First-principles data

formula & space group & functional & result \\
\hline
KLiNpCl5 & C2/c & r2SCAN+rVV10 & me* (DOS) 20 m_0; effective DOS Nc (T = 300 K) 2.3e+21 cm⁻³; gap to the next-higher conduction band in the same spin channel 0.00 eV; energy of the opposite-spin conduction band minimum above the CBM 0.77 eV; hole effective mass mh* 10 m_0; mdh* 6.5 m_0 \\
CsGeBrF2 & P21/m & r2SCAN+rVV10 & me* (DOS) 4.3 m_0; effective DOS Nc (T = 300 K) 2.2e+20 cm⁻³; CB1–CB2 separation 0.00 eV; hole effective mass mh* 1.5 m_0; mdh* 6.6 m_0; effective density of states in the valence band at room temperature 4.2e+20 cm⁻³ \\
BaZnVF7 & P21/c & r2SCAN+U & me* (DOS) 16 m_0; effective DOS Nc (T = 300 K) 1.6e+21 cm⁻³; gap to the next-higher conduction band in the same spin channel 0.00 eV; energy of the opposite-spin conduction band minimum above the CBM 1.24 eV; mdh* 18 m_0; effective density of states in the valence band at room temperature 1.9e+21 cm⁻³ \\
layered double perovskite Cs4Bi2MnCl12 & - & r2SCAN+U+rVV10 & me* (DOS) 1.3 m_0; effective DOS Nc (T = 300 K) 3.7e+19 cm⁻³; gap to the next-higher conduction band in the same spin channel 0.19 eV; hole effective mass mh* 1.9 m_0; mdh* 3.5 m_0; effective density of states in the valence band at room temperature 1.7e+20 cm⁻³ \\
NaPbRhF6 & P42nm & r²SCAN & me* (DOS) 9.9 m_0; effective DOS Nc (T = 300 K) 7.8e+20 cm⁻³; CB1–CB2 separation 0.00 eV; hole effective mass mh* 8.8 m_0; mdh* 14 m_0; effective density of states in the valence band at room temperature 1.3e+21 cm⁻³ \\
Sc2IBr2 & C2/m & r2SCAN+rVV10 & me* (DOS) 2.9 m_0; effective DOS Nc (T = 300 K) 1.2e+20 cm⁻³; CB1–CB2 separation 0.22 eV; hole effective mass mh* 5.1 m_0; mdh* 6.2 m_0; effective density of states in the valence band at room temperature 3.9e+20 cm⁻³ \\
CdAl4As4S & R3m & r²SCAN & me* (DOS) 0.87 m_0; effective DOS Nc (T = 300 K) 2e+19 cm⁻³; CB1–CB2 separation 0.45 eV; hole effective mass mh* 0.83 m_0; mdh* 1.7 m_0; effective density of states in the valence band at room temperature 5.8e+19 cm⁻³ \\
K2Zn2TeO6 & C2/m & r²SCAN & me* (DOS) 0.43 m_0; effective DOS Nc (T = 300 K) 7.1e+18 cm⁻³; CB1–CB2 separation 3.09 eV; hole effective mass mh* 3.5 m_0; mdh* 8.1 m_0; effective density of states in the valence band at room temperature 5.8e+20 cm⁻³ \\
BaMgZn2Br8 & P-3 & r2SCAN+rVV10 & me* (DOS) 0.31 m_0; effective DOS Nc (T = 300 K) 4.3e+18 cm⁻³; CB1–CB2 separation 0.87 eV; hole effective mass mh* 2.2 m_0; mdh* 5.4 m_0; effective density of states in the valence band at room temperature 3.2e+20 cm⁻³ \\
Na4LiVCl8 & Cmmm & r2SCAN+U & me* (DOS) 11 m_0; effective DOS Nc (T = 300 K) 8.8e+20 cm⁻³; gap to the next-higher conduction band in the same spin channel 1.07 eV; energy of the opposite-spin conduction band minimum above the CBM 1.21 eV; hole effective mass mh* 9.8 m_0; mdh* 8.4 m_0 \\
Li2UNbO6 & P21/c & r2SCAN+U & me* (DOS) 1.5 m_0; effective DOS Nc (T = 300 K) 4.8e+19 cm⁻³; gap to the next-higher conduction band in the same spin channel 0.12 eV; mdh* 40 m_0; effective density of states in the valence band at room temperature 6.4e+21 cm⁻³; energy separation to the next valence band of the same spin 0.00 eV \\
AsP3 & R3m & r2SCAN+rVV10 & me* (DOS) 1.2 m_0; effective DOS Nc (T = 300 K) 3.4e+19 cm⁻³; CB1–CB2 separation 0.82 eV; hole effective mass mh* 0.52 m_0; mdh* 1.5 m_0; effective density of states in the valence band at room temperature 4.7e+19 cm⁻³ \\
PuI2F & R3m & r2SCAN+rVV10 & me* (DOS) 9.2 m_0; effective DOS Nc (T = 300 K) 7e+20 cm⁻³; gap to the next-higher conduction band in the same spin channel 0.03 eV; energy of the opposite-spin conduction band minimum above the CBM 1.45 eV; hole effective mass mh* 4.9 m_0; mdh* 3.1 m_0 \\
K2TeI4Cl2 & C2/m & r2SCAN+rVV10 & me* (DOS) 0.47 m_0; effective DOS Nc (T = 300 K) 8e+18 cm⁻³; CB1–CB2 separation 0.89 eV; hole effective mass mh* 1.2 m_0; mdh* 3.5 m_0; effective density of states in the valence band at room temperature 1.6e+20 cm⁻³ \\
LaNb2O6Cl & Pnma & r²SCAN & me* (DOS) 1.0 m_0; effective DOS Nc (T = 300 K) 2.6e+19 cm⁻³; CB1–CB2 separation 0.15 eV; hole effective mass mh* 5.9 m_0; mdh* 6.6 m_0; effective density of states in the valence band at room temperature 4.3e+20 cm⁻³ \\
TlCr3O8 & C2/m & r2SCAN+U & me* (DOS) 8.0 m_0; effective DOS Nc (T = 300 K) 5.7e+20 cm⁻³; gap to the next-higher conduction band in the same spin channel 0.04 eV; hole effective mass mh* 7.0 m_0; mdh* 7.7 m_0; effective density of states in the valence band at room temperature 5.4e+20 cm⁻³ \\
C20H20Cl2MnN4O2 & P-1 & r2SCAN+rVV10 & me* (DOS) 7.4 m_0; effective DOS Nc (T = 300 K) 5e+20 cm⁻³; gap to the next-higher conduction band in the same spin channel 0.00 eV; mdh* 17 m_0; effective density of states in the valence band at room temperature 1.7e+21 cm⁻³; energy separation to the next valence band of the same spin 0.49 eV \\
C18H48GeSi3Sn & R3 & r2SCAN+rVV10 & me* (DOS) 0.94 m_0; effective DOS Nc (T = 300 K) 2.3e+19 cm⁻³; CB1–CB2 separation 0.49 eV; hole effective mass mh* 15 m_0; mdh* 11 m_0; effective density of states in the valence band at room temperature 8.6e+20 cm⁻³ \\
Be3WN4 & Pmn21 & r²SCAN & me* (DOS) 2.2 m_0; effective DOS Nc (T = 300 K) 8.1e+19 cm⁻³; CB1–CB2 separation 0.24 eV; hole effective mass mh* 1.8 m_0; mdh* 3.7 m_0; effective density of states in the valence band at room temperature 1.8e+20 cm⁻³ \\
Y2OCl3 & C2/m & r2SCAN+rVV10 & me* (DOS) 4.1 m_0; effective DOS Nc (T = 300 K) 2.1e+20 cm⁻³; CB1–CB2 separation 0.38 eV; hole effective mass mh* 23 m_0; mdh* 20 m_0; effective density of states in the valence band at room temperature 2.2e+21 cm⁻³ \\
PbN2S2 & P212121 & r2SCAN+rVV10 & me* (DOS) 1.7 m_0; effective DOS Nc (T = 300 K) 5.5e+19 cm⁻³; CB1–CB2 separation 0.20 eV; hole effective mass mh* 2.1 m_0; mdh* 4.3 m_0; effective density of states in the valence band at room temperature 2.3e+20 cm⁻³ \\
C9H11Br2NO2 & P-1 & r2SCAN+rVV10 & me* (DOS) 4.8 m_0; effective DOS Nc (T = 300 K) 2.6e+20 cm⁻³; CB1–CB2 separation 0.24 eV; hole effective mass mh* 13 m_0; mdh* 9.9 m_0; effective density of states in the valence band at room temperature 7.8e+20 cm⁻³ \\
C16H15NO3 & P-1 & r2SCAN+rVV10 & me* (DOS) 11 m_0; effective DOS Nc (T = 300 K) 9.4e+20 cm⁻³; CB1–CB2 separation 0.00 eV; hole effective mass mh* 36 m_0; mdh* 13 m_0; effective density of states in the valence band at room temperature 1.2e+21 cm⁻³ \\
C8H24Cl4N2Pd & P42/mnm & r2SCAN+rVV10 & me* (DOS) 4.1 m_0; effective DOS Nc (T = 300 K) 2e+20 cm⁻³; CB1–CB2 separation 0.00 eV; mdh* 31 m_0; effective density of states in the valence band at room temperature 4.4e+21 cm⁻³; E(VB) − E(VB−1) 0.00 eV \\
RbLiNpCl5 & C2/c & r2SCAN+rVV10 & me* (DOS) 26 m_0; effective DOS Nc (T = 300 K) 3.4e+21 cm⁻³; gap to the next-higher conduction band in the same spin channel 0.00 eV; mdh* 26 m_0; effective density of states in the valence band at room temperature 3.2e+21 cm⁻³; energy separation to the next valence band of the same spin 0.00 eV \\
La2SeSF2 & P4mm & r²SCAN & me* (DOS) 0.54 m_0; effective DOS Nc (T = 300 K) 9.9e+18 cm⁻³; CB1–CB2 separation 0.99 eV; hole effective mass mh* 1.3 m_0; mdh* 3.5 m_0; effective density of states in the valence band at room temperature 1.7e+20 cm⁻³ \\
CaCoF4 & I41/a & r2SCAN+U & me* (DOS) 48 m_0; effective DOS Nc (T = 300 K) 8.5e+21 cm⁻³; gap to the next-higher conduction band in the same spin channel 0.00 eV; mdh* 45 m_0; effective density of states in the valence band at room temperature 7.6e+21 cm⁻³; energy separation to the next valence band of the same spin 0.09 eV \\
U2Np3O10 & P-1 & r2SCAN+U & me* (DOS) 5.1 m_0; effective DOS Nc (T = 300 K) 2.9e+20 cm⁻³; gap to the next-higher conduction band in the same spin channel 0.00 eV; energy of the opposite-spin conduction band minimum above the CBM 0.85 eV; hole effective mass mh* 10 m_0; mdh* 4.6 m_0 \\
CaZnSi2N4 & I-4 & r²SCAN & me* (DOS) 0.36 m_0; effective DOS Nc (T = 300 K) 5.3e+18 cm⁻³; CB1–CB2 separation 0.75 eV; hole effective mass mh* 3.7 m_0; mdh* 6.4 m_0; effective density of states in the valence band at room temperature 4.1e+20 cm⁻³ \\
LiCu2F5 & Cmcm & r²SCAN & me* (DOS) 7.4 m_0; effective DOS Nc (T = 300 K) 5e+20 cm⁻³; gap to the next-higher conduction band in the same spin channel 0.00 eV; mdh* 29 m_0; effective density of states in the valence band at room temperature 3.9e+21 cm⁻³; energy separation to the next valence band of the same spin 0.00 eV \\
C16H10 & P21/c & r2SCAN+rVV10 & me* (DOS) 2.2 m_0; effective DOS Nc (T = 300 K) 8e+19 cm⁻³; CB1–CB2 separation 0.15 eV; hole effective mass mh* 1.3 m_0; mdh* 6.8 m_0; effective density of states in the valence band at room temperature 4.4e+20 cm⁻³ \\
LuBi(BO3)2 & R-3 & r²SCAN & me* (DOS) 2.5 m_0; effective DOS Nc (T = 300 K) 9.9e+19 cm⁻³; CB1–CB2 separation 0.54 eV; hole effective mass mh* 2.1 m_0; mdh* 6.7 m_0; effective density of states in the valence band at room temperature 4.3e+20 cm⁻³ \\